According to r2SCAN, CdS2O7 [No. 14] (at 300 K) has a median free path ℓ of the phonons that carry heat of 11 nm and a v_median of heat-carrying phonons of 1.8 km/s.

At the r2SCAN level, In2CrTeO8 [No. 65] (at 600 K) shows a median free path ℓ of the phonons that carry heat of 23 nm, a v_median of heat-carrying phonons of 3.6 km/s and a median lifetime of heat-carrying phonons of 5.6 ps.